Calculated properties

PET-MAD-S 1.6 (machine-learned potential) run on AlB3PSb2As (space group Pm) finished: conventional cell volume = 140.5 Å³, number of atoms in the cell = 8
r²SCAN+rVV10 run on La₄Cu₂O₄S₃ (space group #139) finished: conventional cell volume (Z = 2) = 461.0 Å³
DFT-r2SCAN run on BaSrSn2O4 (space group Pmm2) finished: conventional cell volume = 182.3 Å³, number of formula units Z = 1
rev-vdW-DF2 run on KEuPSe₄ (space group #11) finished: conventional cell volume = 397.6 Å³, number of atoms in the cell = 14
LAK run on KYbSiS4 (space group P21) finished: conventional cell volume = 346.8 Å³, number of formula units Z = 2, volume per atom = 24.77 Å³
DFT-r2SCAN run on Sc4GeSe3 (space group Pnnm) finished: conventional cell volume = 331.8 Å³, number of atoms in the cell = 16, volume per atom = 20.74 Å³
DFT-PBEsol run on InI (space group #63) finished: conventional cell volume (8 atoms) = 275.1 Å³
DFT-PBEsol run on Ba₂LuAsO₆ (space group #225) finished: conventional cell volume = 533.7 Å³, number of atoms in the cell = 40